HSE run on Ta₂NbCo₂Cu (I4/mmm) (remark: doubtful: the cells may differ in a second way, such as a distortion that only some of them made, so their differences needn't come from the stated change) finished: cell volume (Z = 4) = 341.6 Å³
GGA-PBE run on NbCr3C4 (C2/m) finished: volume of the unit cell (16 atoms) = 150.8 Å³
r²SCAN run on α-AgVO3 (C2/c) finished: conventional cell volume = 576.8 Å³, number of atoms in the cell = 40
vdW-DF run on Rh₂Pt (R32) finished: cell volume V (hexagonal axes) = 276.5 Å³, number of atoms in the cell = 18
GGA-PBEsol run on Mg₃Y₃RhAgAu (P-6) finished: volume of the conventional unit cell (9 atoms) = 195.4 Å³
SevenNet-0 (machine-learned potential) run on NiRu₂ (P-3m1) finished: cell volume = 38.98 Å³, number of atoms in the cell = 3, volume per atom = 12.99 Å³
r²SCAN run on ordered In₀.₅Ga₀.₅P₀.₇₅As₀.₂₅ (Amm2) finished: unit-cell volume (16 atoms) = 376.1 Å³, volume per atom = 23.51 Å³
r²SCAN run on Ca₃InNSb₂ (Immm) finished: unit cell volume (Z = 2) = 349.4 Å³
EAM (force field) run on Ag₂Al₃ (R-3m) (remark: doubtful: it relaxed to a cell whose proportions differ from the given one's by over 8%) finished: volume of the unit cell (hexagonal axes) = 249.7 Å³, number of atoms in the cell = 15, volume per atom = 16.64 Å³
r2SCAN+SOC run on SrLaAgSeTe2 (Cmcm) finished: conventional cell volume (Z = 4) = 744.2 Å³
GGA-PBEsol run on CaTeF₆ (C2/m) finished: unit cell volume (Z = 2) = 323.4 Å³
r²SCAN run on WAl₂OF₅ (I4mm) finished: unit-cell volume = 313.8 Å³, number of formula units Z = 2
GGA-PBEsol run on CaSnN2 (Pmmn) finished: unit cell volume (8 atoms) = 121.2 Å³, volume per atom = 15.15 Å³
AM05 run on InBr (Cmcm) finished: volume of the unit cell = 252.7 Å³, number of formula units Z = 4
PET-OMat-S (machine-learned potential) run on BeZn₆S₇ (R3m) finished: volume of the conventional unit cell (hexagonal axes, 42 atoms) = 814.2 Å³, volume per atom = 19.39 Å³
r²SCAN run on Ti4As3 (I-43d) finished: cell volume = 450.0 Å³, number of formula units Z = 4
r²SCAN run on ZrTi₂O₂ (Cmmm) finished: unit cell volume = 122.4 Å³, number of formula units Z = 2, volume per atom = 12.24 Å³
DFT-LDA run on BaCaOS (P63mc) finished: unit cell volume = 194.5 Å³, number of formula units Z = 2
r²SCAN run on Pb₃Ge₅ (C222) finished: unit cell volume (16 atoms) = 384.3 Å³
r²SCAN run on Zr₅Si (R32) finished: volume of the unit cell (hexagonal axes, Z = 3) = 385.4 Å³
B3LYP run on B1 BaTe finished: volume of the conventional unit cell (Z = 4) = 366.7 Å³
r²SCAN run on CrSnO₄ (Cmmm) finished: unit cell volume (12 atoms) = 130.0 Å³
HSE run on anglesite (PbSO₄) finished: volume of the unit cell = 332.2 Å³, number of formula units Z = 4, volume per atom = 13.84 Å³
r²SCAN run on Pb₂TiTcO₆ (Imm2) finished: unit cell volume = 548.4 Å³, number of formula units Z = 4, volume per atom = 13.71 Å³
SevenNet-l3i5 (machine-learned potential) run on HfZr₂PtAuNiAl₃ (Imm2) finished: cell volume V (36 atoms) = 635.8 Å³
r2SCAN+rVV10 run on KNaLiI₃ (P2₁/m) finished: cell volume V = 433.4 Å³, number of formula units Z = 2
RPBE run on BaFe₂P₂ (I4/mmm) finished: volume of the unit cell (10 atoms) = 184.3 Å³
GGA-PBEsol run on MgHg₂Se₃ (Cm) finished: unit cell volume (12 atoms) = 335.9 Å³
MS0 run on W₂GaC (P6₃/mmc) finished: volume of the conventional unit cell = 104.6 Å³, number of formula units Z = 2, volume per atom = 13.08 Å³
r²SCAN run on CuVS₃ (Pnma) finished: cell volume V (Z = 4) = 360.8 Å³
MS-B86bl run on SrIr₂In₂ (I4/mmm) finished: volume of the conventional unit cell = 225.5 Å³, number of formula units Z = 2, volume per atom = 22.55 Å³
MACE-MPA-0 (machine-learned potential) run on melilite-type Ba₂CuGe₂O₇ finished: volume of the conventional unit cell = 407.8 Å³, number of atoms in the cell = 24